Simulation summary

Cd1 Mg1 Se1 Te1 in Cc by PET-MAD-S 1.6 (machine-learned potential) => unit cell volume (16 atoms) 492.5 Å³
Be2 H6 K1 Na1 in I4/mmm by r2SCAN meta-GGA => unit cell volume 479.6 Å³, number of atoms in the cell 40